Calculated properties

InGaSb2 in P3m1 | hybrid DFT (HSE06) | volume of the unit cell (4 atoms): 128.0 Å³ | volume per atom: 31.99 Å³
TaPd15Sn4 in P4/mmm, no. 123 | DFT (r2SCAN) | cell volume V (Z = 1): 317.2 Å³
TaNb4Mo in Cmmm, no. 65 | MACE-MPA-0 (machine-learned potential) | conventional cell volume (12 atoms): 213.6 Å³ | volume per atom: 17.80 Å³
hexagonal Laves phase HfAl2 | vdW-DF2 | conventional cell volume: 213.2 Å³ | number of atoms in the cell: 12 | volume per atom: 17.77 Å³
TiGeSb in P4/nmm | DFT (r2SCAN) | volume of the conventional unit cell: 113.5 Å³ | number of formula units Z: 2
Li3Nb4O12 in P1, no. 1 | DFT (r2SCAN) | volume of the unit cell: 215.3 Å³ | number of atoms in the cell: 19
DyBi2O4F in P4/mmm, no. 123 | DFT (PBE) | unit cell volume: 128.0 Å³ | number of formula units Z: 1
HgPb2Br4 in C2/m, no. 12 | DFT (r2SCAN) | unit cell volume: 544.4 Å³ | number of formula units Z: 2 | volume per atom: 38.88 Å³
CaCAs2 in R-3m, no. 166 | DFT (PBEsol) | volume of the conventional unit cell (hexagonal axes): 351.9 Å³ | number of atoms in the cell: 12 | volume per atom: 29.32 Å³
RuWO5 in P4/mmm | DFT (PBEsol) | unit-cell volume (Z = 2): 238.8 Å³ | volume per atom: 17.06 Å³
WTlOI2Br2 in C2/m | vdW-DF3-opt2 | unit cell volume: 400.8 Å³ | number of formula units Z: 2 | volume per atom: 28.63 Å³
RbCmO2 in R-3m, no. 166 | DFT (r2SCAN) | volume of the unit cell (hexagonal axes): 220.9 Å³ | number of atoms in the cell: 12 | volume per atom: 18.41 Å³
MoRuNi2 in C2/m, no. 12 | SevenNet-l3i5 (machine-learned potential) | volume of the conventional unit cell (8 atoms): 102.4 Å³
LaCuSi in P4/nmm, no. 129 | DFT (r2SCAN) | unit cell volume (6 atoms): 126.3 Å³
α-SnO in P4/nmm | HSE06+D3(BJ) | volume of the conventional unit cell: 66.03 Å³ | number of formula units Z: 2
SrCa2YTe4 in P2/m | BEEF-vdW | volume of the conventional unit cell (Z = 1): 267.8 Å³
Zn4PbGeO8 in C2/m, no. 12 | DFT (r2SCAN) | volume of the unit cell (Z = 2): 319.4 Å³ | volume per atom: 11.41 Å³
W2MoC3Si3 in I4mm, no. 107 | DFT (PBEsol) | unit cell volume (Z = 2): 203.5 Å³
Ca2NF in R-3m, no. 166 | BLYP | unit cell volume (hexagonal axes): 195.3 Å³ | number of formula units Z: 3
RbK2CrO3 in C2/m, no. 12 | PBE+U | cell volume (Z = 4): 555.2 Å³
Sb4SeTe5 in Cm, no. 8 | DFT (LDA) | volume of the conventional unit cell: 600.6 Å³ | number of formula units Z: 2
GaAlAs2 in Pmc2_1, no. 26 | DFT (PBEsol) | volume of the conventional unit cell: 182.6 Å³ | number of formula units Z: 2
Ni5PtO8 in P4_332, no. 212 | DFT (r2SCAN) | unit-cell volume (56 atoms): 566.7 Å³ | volume per atom: 10.12 Å³
PtZn7Ni in Fmm2 | r2SCAN+rVV10 | volume of the unit cell: 479.8 Å³ | number of formula units Z: 4 | volume per atom: 13.33 Å³
In2AgSn in P4/mmm | DFT (PBE) | cell volume V (4 atoms): 96.18 Å³
VTiSiC3 in P3m1, no. 156 | vdW-DF2 | volume of the unit cell (Z = 1): 73.60 Å³ | volume per atom: 12.27 Å³
Tl2CdSnSe4 in I-42m, no. 121 | optB86b-vdW | unit cell volume (16 atoms): 447.8 Å³
BaNiAlSi2 in P4/nmm | DFT (r2SCAN) | unit cell volume: 202.9 Å³ | number of formula units Z: 2 | volume per atom: 20.29 Å³
GdFe2B2 in I4/mmm | DFT (r2SCAN) | conventional cell volume: 122.9 Å³ | number of formula units Z: 2 | volume per atom: 12.29 Å³
MgCuAgI4 in I-4, no. 82 | DFT (r2SCAN) | unit cell volume (14 atoms): 492.6 Å³
bcc Al | PET-OMat-S (machine-learned potential) | volume of the unit cell: 34.23 Å³ | number of atoms in the cell: 2
zinc-blende AlAs in F-43m | PET-OMat-S (machine-learned potential) | unit cell volume (8 atoms): 188.4 Å³ | volume per atom: 23.56 Å³